DFT results

Within r2SCAN+rVV10, the Ba-Sr-Ir compound BaSr3Ir (space group #31) is found to have a states at Fermi level with spin-orbit coupling of 0.65 per eV per atom.
Sr2PtAs2 (strontium platinum arsenide) (space group #12) was studied in r2SCAN+rVV10, where its states at Fermi level with spin-orbit coupling equals 0.33 per eV per atom.